First-principles data

When delta-AuSn (P63/mmc) is calculated with PET-MAD-S 1.6 (machine-learned potential), the unit cell volume is 91.84 Å³ and the number of formula units Z is 2.
We ran MACE-MPA-0 (machine-learned potential) on tin antimonide (SnSb) (I-4m2) and found that its unit cell volume (4 atoms) is 113.9 Å³.
When Ti2Rh4SiGe (Cmmm) is calculated with OFR2, the unit cell volume (16 atoms) is 219.5 Å³.
We ran MACE-MPA-0 (machine-learned potential) on KNaNb2S6 (Cm) and found that its unit cell volume (20 atoms) is 470.5 Å³ and its volume per atom is 23.52 Å³.
We ran DFT (PBEsol) on Na2HI (P4/mmm) and found that its unit cell volume (4 atoms) is 108.1 Å³.
We ran DFT (PBE) on In3AsSb2 (Imm2) and found that its unit cell volume is 409.3 Å³ and its number of atoms in the cell is 12.
When Y4Ga3Si (Cm) is calculated with PET-OMat-S (machine-learned potential), the unit cell volume (16 atoms) is 376.2 Å³.
When indium gold antimonide (In4AuSb5) (R3m) is calculated with rev-vdW-DF2, the unit cell volume (hexagonal axes) is 1058 Å³, the number of formula units Z is 3 and the volume per atom is 35.27 Å³.
When Ge2SeS (Pmc2_1) is calculated with rev-vdW-DF2, the unit cell volume is 177.9 Å³ and the number of formula units Z is 2.
When NiCdCuAl (F-43m) is calculated with DFT (PBE), the unit cell volume is 231.0 Å³ and the number of formula units Z is 4.
We ran r2SCAN meta-GGA on CsVN2 (Fd-3m) and found that its unit cell volume is 577.9 Å³, its number of formula units Z is 8 and its volume per atom is 18.06 Å³.
When antifluorite rubidium selenide is calculated with PBE+D2, the unit cell volume (Z = 4) is 508.5 Å³.
When lead gold zinc phosphide (Pb3Au2Zn2P4) (P-3m1) is calculated with DFT-LDA, the unit cell volume (Z = 1) is 226.5 Å³.
We ran BEEF-vdW on MoFeP (Pnma) and found that its unit cell volume is 145.9 Å³ and its number of formula units Z is 4.
We ran CHGNet 0.3.0 (machine-learned potential) on PtCoOSe (R3m) and found that its unit cell volume (hexagonal axes) is 177.4 Å³ and its number of formula units Z is 3.
We ran MS-PBEl on antiperovskite La3InO (Pm-3m) and found that its unit cell volume (5 atoms) is 130.5 Å³.